Y3VO5(OH)3 (P21/m, monoclinic) | r2SCAN+U | θCW: 1.7 K
MnPdRuO6 (C2/c, monoclinic) | DFT-r2SCAN | θCW: -477 K